Formula, Space group, Method, Theoretical band gap [eV]
Rb2K2Sr3CaSb4, Fmm2, DFT-r2SCAN, 1.70
K2SrHgSb2, "Pmc21, orthorhombic", DFT-HSE06, 0.49